Task: estimate the DFT (r2SCAN) result for the Zn$_{11}$VO$_{12}$ (11$\bar{2}$0) surface (space group R3).
Answer: r2SCAN E$_{ads}$(NH$_3$, molecular) -1.42 eV

Q: What does DFT (r2SCAN) give for the (100) surface of rock-salt InP (space group Fm-3m)?
A: The r2SCAN E$_{ads}$(NH$_3$, molecular) is -0.57 eV.